Calculated properties

crystal  symmetry  functional  birefringence at 589 nm, if that lies below the direct gap  refractive index at 589 nm, if that lies below the direct gap
LiNbO3-type zinc metastannate  -  r2SCAN with independent particles and HSE06's gap, at 589 nm  0.034  2.02
zinc-blende GeSi  F-43m  r2SCAN with independent particles and G0W0's gap, at 589 nm  0.000  3.96